Simulation summary

r2SCAN gives NiTiSi (space group F-43m, #216) a unit cell volume (12 atoms) of 170.2 Å³.